Simulation summary

crystal; space group; case; functional; remark; result
RbOCN; Ima2; -; HSE06; -; calculated energy band gap 6.2 eV
CsRb2RuCl6; R-3m, rhombohedral; -; r2SCAN+rVV10; -; mean atomic volume 35 Å3/atom
Hf3SiC; Cmcm, orthorhombic; -; r²SCAN; -; "D(EF) with spin-orbit interaction 0.48 per eV per atom; cohesive energy with SOC 6.94 eV atom⁻¹"
YMg2Co; Cmcm, orthorhombic; -; r²SCAN; -; "plasma energy ħω_p 2.23 eV; rms Fermi velocity ⟨v_F²⟩^(1/2) 3.20 ×10⁵ m/s; ρλ 33.5 ×10⁻¹⁶ Ω m²; smallest intraband plasma frequency 2.01 eV; maximum Drude plasma frequency 2.39 eV; product of resistivity and electron mean free path along the most favourable axis 30.4 ×10⁻¹⁶ Ω m²"
Y8GeP3Se4; R-3m; -; r²SCAN; -; "reflectivity at 450 nm 27 %; reflectivity at 550 nm 25 %; reflectivity at 633 nm 25 %; reflectivity at 650 nm 25 %"
HfRh5; Cmmm, orthorhombic; -; r²SCAN; -; "D(EF) with spin-orbit interaction 1.17 per eV per atom; cohesive energy with SOC 5.87 eV atom⁻¹"
PtBe; P2_13, cubic; (211) surface; r²SCAN; -; surface energy σ 1.9 J/m^2
C4H4O4; Pc; -; r2SCAN+rVV10; -; "band gap pressure coefficient -115 meV/GPa; calculated derivative of the band gap with respect to ln V 1.83 eV; calculated volume deformation potential of the minimum direct band gap 1.41 eV; B 16.0 GPa"
FrCr(SeO4)2; R-3, rhombohedral; -; r2SCAN+U; -; "average Fr Bader charge 0.94 e; average Cr Bader charge 1.99 e; average Se Bader charge 3.00 e; average O Bader charge -1.11 e"
Cu5Sn; Cmmm, orthorhombic; -; r²SCAN; -; "absorption cross section per unit volume of a small sphere in water from 400 to 700 nm 23 μm²/μm³; absorption cross section per unit volume of a small sphere in water from 700 to 1350 nm 1.9 μm²/μm³"
LaMnSbO; P4/nmm, tetragonal; -; r²SCAN; -; "band gap pressure coefficient -9.6 meV/GPa; calculated derivative of the band gap with respect to ln V 0.61 eV; calculated volume deformation potential of the minimum direct band gap 0.91 eV; d(log moment)/d(log volume) 0.28; B 63.4 GPa"
Ba3Al2P4; Pnma, orthorhombic; at a temperature of 300 K; r2SCAN+rVV10; -; "lattice thermal conductivity (kL) 1.9 W m-1 K-1; κL (isotopically pure) 1.9 W m-1 K-1; κ_lat (grain size 100 nm) 1.2 W m-1 K-1; phonon thermal diffusivity 1.3 mm²/s; ρc_v 1.40 MJ/(m³ K); anharmonic phonon linewidth as a percentage of phonon frequency (weighted by heat capacity) 1.9"
Na4Pa3TaN8; R-3m, rhombohedral; -; r²SCAN; -; "in-plane (ab) hole effective mass 0.60 m0; hole mass parallel to the c-axis 4.6 m0"
Zr6WGa2; P-62m, hexagonal; -; r²SCAN; -; "average Zr Bader charge 1.03 e; average W Bader charge -2.55 e; average Ga Bader charge -1.81 e"
KGe2Cl6; C2/m, monoclinic; -; r2SCAN+rVV10; -; "plasma energy ħω_p 3.04 eV; rms Fermi velocity ⟨v_F²⟩^(1/2) 9.64 ×10⁵ m/s; ρλ 51.1 ×10⁻¹⁶ Ω m²; smallest intraband plasma frequency 0.06 eV; maximum Drude plasma frequency 5.26 eV; product of resistivity and electron mean free path along the most favourable axis 17.0 ×10⁻¹⁶ Ω m²"
Rb2CuBr3Cl; Amm2; on the lattice of Rb2AgBr3Cl; HSE06; -; lowest optical phonon frequency at Γ (imaginary shown as negative) 31.61 1/cm
UVO5; Pbcm; -; r2SCAN+U; -; "electric field gradient Vzz at V -0.64 ×10²¹ V/m²; V-site field-gradient asymmetry parameter 0.60; modulus of the vanadium nuclear quadrupole coupling e²Qq/h 0.811 MHz; highest-frequency V NQR line 0.167 MHz"
CaRhO3; Cmcm; -; r²SCAN; may be too low, without LO-TO splitting; maximum phonon wavenumber 625 1/cm
BiAl(BO3)2; R-3, rhombohedral; neutral O monovacancy, O-rich; r²SCAN; -; formation energy 6.1 eV
MgPd5Pt2; Pbam, orthorhombic; -; r²SCAN; -; "interband part of Im ε(ω) at a photon energy of 3 eV 10; interband part of Im ε(ω) at a photon energy of 5 eV 4.7"
NaCrF6; Fm-3m, cubic; -; r²SCAN; -; magnetic moment per atom 0.1 Bohr magnetons per atom
K2ThF6; P-62m; -; r²SCAN; -; "highest thickness-shear piezoelectric coupling K² 6.4 %; highest e31,f under substrate clamping 0.38 C/m²; (e31,f²/ε)_max 2.8 GPa"
Pt2TlSb3; Pm, monoclinic; -; r²SCAN; -; "G 32 GPa; E 87 GPa"
zincblende BAs; -; interstitial Ni (Ni_i) diffusion, charge state 0; HSE06; this method missed its lab check; 3D migration barrier 1.09 eV